Task: estimate the OFR2 result for Li2BaCrO4 in I-42m (remark: another spin order may be lower).
Answer: net moment per formula unit 2.0 μB

Q: What does r2SCAN+U give for FeVO4·H2O in C2/c?
A: The magnetic moment is 0.00 μB per formula unit.

Task: estimate the DFT (r2SCAN) result for TaOBr3 in P42/m.
Answer: total magnetic moment 0.00 μB/formula unit

Task: estimate the HSE03 result for FePb2TaO6 in Fm-3m (remark: not the ground state).
Answer: magnetic moment per formula unit 5.00 μB